With PET-OMat-S (machine-learned potential), we obtain for ordered Hf0.5Ti0.5O2 (I-4m2) a cell volume V of 155.2 Å³ and a number of atoms in the cell of 12.
Calculations on C12H5N18 (P-1) with r2SCAN+rVV10 yield a unit cell volume (Z = 2) of 654.5 Å³.